Calculated properties

| formula | space group | case | method | result |
|---|---|---|---|---|
| FeNbS5 | P21/m | - | r2SCAN+rVV10 | root-mean-square displacement of Fe along one axis at 298 K 0.109 Å; root-mean-square displacement of Nb along one axis at 298 K 0.082 Å; root-mean-square displacement of S along one axis at 298 K 0.099 Å |
| In3Te4 | P-43m | - | r2SCAN+rVV10 | E$_{F}$-referenced center of mass of the occupied Te 5p partial DOS -3.85 eV |
| ZnIn$_{2}$SnSb$_{4}$ | I$\bar{4}$2m | 600 K | r2SCAN+rVV10 | κ$_{L}$ along a in a single 100 nm grain 2.5 W/(m·K); κ$_{L}$ ∥ b (within one 100 nm grain) 2.5 W/(m·K); lattice thermal conductivity along the c axis within a single 100 nm grain 2.4 W/(m·K) |
| Y$_{4}$C$_{7}$ | P2$_{1}$/c | - | r2SCAN meta-GGA | rms displacement of Y along the a axis at 298 K 0.071 Å; square root of the b-axis mean-square displacement of Y at 298 K 0.069 Å; u$_{rms}$,∥c(Y, 298 K) 0.071 Å; rms displacement of C along the a axis at 298 K 0.082 Å; square root of the b-axis mean-square displacement of C at 298 K 0.084 Å; u$_{rms}$,∥c(C, 298 K) 0.073 Å |